## rhombohedral Nd1 Rb1 S2 (R-3m), absolute temperature 300 K
r2SCAN+rVV10 results
cutoff frequency for 50% of the phonon heat transport: 53 1/cm
cutoff frequency for 90% of the phonon heat transport: 107 1/cm

## tetragonal Ag2 O8 Sr5 (I4/mmm)
HSE results
calculated band gap E_g: 2.32 eV

## Ca2Fe2Pb2C (C2/m)
r²SCAN results
remark: doubtful: it includes the strain energy of another functional's geometry
heat of formation: 0.02 eV/atom

## orthorhombic Ag2 Ca3 Rh1 (Cmmm)
r²SCAN results
free-carrier plasma frequency: 4.18 eV
root-mean-square Fermi velocity: 6.29 ×10⁵ m/s
interconnect figure of merit ρλ: 19.0 ×10⁻¹⁶ Ω m²
ħω_p,min: 4.08 eV
plasma frequency along the direction where it is highest: 4.28 eV
ρλ product along the best axis: 17.9 ×10⁻¹⁶ Ω m²

## Cu2SiTe3 (Cm), Cm order
LDA results
calculated band gap E_g: 0.00 eV

## orthorhombic As4 Ba1 Pd1 Ti2 (Pbcm)
r²SCAN results
heat of formation: -0.93 eV/atom

## rhombohedral Ag1 Rh1 Se2 (R-3m)
r²SCAN results
mean atoms-in-molecules (AIM) charge on Ag: 0.24 e
mean atoms-in-molecules (AIM) charge on Rh: 0.38 e
mean atoms-in-molecules (AIM) charge on Se: -0.31 e

## tetragonal Al4 Fe1 Ni1 Ru2 (P4mm)
r²SCAN results
DOS within ~0.2 eV of E_F: 0.501 states/eV per atom
electron spin polarization in an energy window around E_F: -29.86 %
highest spin moment of any atom: 2.199 Bohr magnetons

## monoclinic Pb2 Te6 Tl3 U1 (C2/m)
r2SCAN+rVV10 results
magnitude of the U spin magnetic moment with spin-orbit coupling: 1.59 Bohr magnetons

## trigonal Cs1 I6 La1 Mg1 (P312)
r2SCAN+rVV10 results
heat of formation: -1.53 eV/atom

## orthorhombic Ag2 Ga1 Sn1 Sr1 (Imm2)
r²SCAN results
number of electrons in occupied 4d states per Ag atom: 9.8
occupied Ag 4d band center relative to the Fermi level: -5.10 eV
number of electrons in occupied 4s states per Ga atom: 1.4
occupied Ga 4s band center relative to the Fermi level: -6.43 eV
number of electrons in occupied 4p states per Ga atom: 2.7
occupied Ga 4p band center relative to the Fermi level: -2.61 eV

## monoclinic Ca3 Mo2 O7 (Cc)
r2SCAN+U results
mean coefficient of linear thermal expansion at 1000 K: 9.4 10⁻⁶/K

## (11-20)-oriented rhombohedral Hg1 In1 P1 Se1 surface (R3m), 8.4 Å thick film
HSE results
nearest-neighbor distance averaged over all atoms: 2.517 Å
distance between the top and bottom atomic planes of the slab: 6.867 Å
shortest interatomic distance d_min: 2.457 Å

## HoFe6Sn6 (Immm)
r²SCAN results
PDOS(E_F) of holmium 5d orbitals per eV per atom of Ho: 0.58
PDOS(E_F) of iron 3d orbitals per eV per atom of Fe: 0.49
PDOS(E_F) of tin 5s orbitals per eV per atom of Sn: 0.034
PDOS(E_F) of tin 5p orbitals per eV per atom of Sn: 0.16

## Mg2CuAl (P4mm)
r²SCAN results
bandwidth of hyperbolic dispersion: 0.00 eV
mean imaginary part of the interband dielectric function from 800 to 2500 nm: 51

## monoclinic Co2 Mg1 Mn4 O12 (C2)
r2SCAN+U+rVV10 results
conduction-band mass along the layers: 1.9 m₀
conduction-band density-of-states effective mass: 2.4 m₀
CB effective density of states at 300 K: 9e+19 per cm³
gap to the next-higher conduction band in the same spin channel: 0.02 eV
energy separation to the opposite-spin conduction band minimum: 0.61 eV
m_h: 4.7 m₀